{"compound": "GeK2O6Te", "space_group": "R3", "method": "DFT-HSE06", "total spin moment per formula unit [μB]": 0.00}
{"compound": "AlBHfO5", "space_group": "P-1", "method": "DFT-r2SCAN", "total spin moment per formula unit [μB]": 0.00}
{"compound": "Cu3Nb2O8", "space_group": "P-1", "method": "DFT-r2SCAN", "total spin moment per formula unit [μB]": 0.00}
{"compound": "La2N4NbO2Ta", "space_group": "Pmn21", "method": "DFT-HSE06", "total spin moment per formula unit [μB]": 0.00}
{"compound": "CGa2Mo2", "space_group": "P63/mmc", "method": "DFT-r2SCAN", "total spin moment per formula unit [μB]": 0.00}
{"compound": "Ag2CoY3", "space_group": "Cmmm", "method": "DFT-r2SCAN", "total spin moment per formula unit [μB]": 0.00}
{"compound": "BNiW", "space_group": "P-62m", "method": "DFT-r2SCAN", "total spin moment per formula unit [μB]": 0.00}
{"compound": "AlINa2O6", "space_group": "Fm-3m", "method": "r2SCAN+rVV10", "total spin moment per formula unit [μB]": 0.00}
{"compound": "Li16Ni4O32P7Si", "space_group": "P1", "method": "r2SCAN+U", "remark": "the magnetic order is undecided", "total spin moment per formula unit [μB]": 9.0}
{"compound": "Au10CrMo", "space_group": "C2/m", "method": "DFT-r2SCAN", "remark": "another spin order may be lower", "total spin moment per formula unit [μB]": 6.63}
{"compound": "Bi4S5Te", "space_group": "P21/m", "method": "r2SCAN+rVV10", "total spin moment per formula unit [μB]": 0.00}
{"compound": "K2CoCl4", "space_group": "P21/m", "method": "DFT-r2SCAN", "total spin moment per formula unit [μB]": 0.00}
{"compound": "Co7Ir2Y3", "space_group": "R-3m", "method": "BEEF-vdW", "remark": "another spin order may be lower", "total spin moment per formula unit [μB]": 6.87}
{"compound": "KHgBi", "space_group": "F-43m", "method": "DFT-r2SCAN", "total spin moment per formula unit [μB]": 0.00}
{"compound": "Ga2Zr", "space_group": "P63/mmc", "method": "DFT-r2SCAN", "total spin moment per formula unit [μB]": 0.00}
{"compound": "CoO", "space_group": "P63/mmc", "method": "r2SCAN+U", "total spin moment per formula unit [μB]": 0.00}